First-principles data

With DFT-r2SCAN, we obtain for Pt5ZnGa2 (Cmmm) a volume of 14.7 Å³ per atom.

With DFT-r2SCAN, we obtain for Y3Si5 (Fdd2) an electron–phonon coupling constant λ of 0.47, a share of the total EPC constant due to the three lowest-frequency phonon branches of 11 %, a superconducting transition temperature of 1.2 K, a superconducting Tc from anisotropic theory of 1.3 K, a Tc^McMillan of 1.4 K and a Tc^AD of 1.4 K.

Calculations on Li(110)/V2AlC(0001) with r²SCAN+rVV10 yield a separation work of 2.12 J/m², a minimum atom–atom distance between film and substrate of 2.66 Å and a junction contact potential of -1.67 eV.

With r²SCAN+U, we obtain for spinel cadmium manganite an rms atomic displacement of cadmium per Cartesian direction at 298 K of 0.086 Å, an rms atomic displacement of manganese per Cartesian direction at 298 K of 0.075 Å and an rms atomic displacement of oxygen per Cartesian direction at 298 K of 0.084 Å.